Simulation summary

The (111) surface of WGa2 in Cmcm was studied in r²SCAN, where its surface formation energy equals 1.7 J/m^2.
beta-V$_6$Fe$_4$Cu$_3$O$_{24}$ was studied in r²SCAN+U, where its formation energy equals -1.9 eV/atom.